DFT results

We ran HSE06+SOC on an Al0.75In0.25N/GaN heterostructure on a (10−10) GaN substrate and found that its calculated Eg(GaN) is 3.22 eV.